First-principles data

CaGaSiH in P3m1 by r²SCAN+rVV10 => net moment 0.00 μB/formula unit
LiFe2F7 in P21/c by r²SCAN+U => magnetic moment per formula unit 0.00 μB
Ni2BeH2 in I4/mmm by r²SCAN => total spin moment 0.00 μB/formula unit
BaPdSi3 in I4mm by r²SCAN => total spin moment 0.00 μB per formula unit
KMn2F6 in Fm-3m by r²SCAN+U => total magnetic moment 9.0 μB per formula unit
ZnIn2I4 in P21 by r²SCAN+rVV10 => magnetic moment per formula unit 0.00 μB
Sr7CaNb16O32 in Cm by r²SCANh => total magnetic moment 0.00 μB/formula unit
Co3Ni5 in P4/mmm by PBEsol+SOC (remark: another spin order may be lower) => total spin moment 8.14 μB/formula unit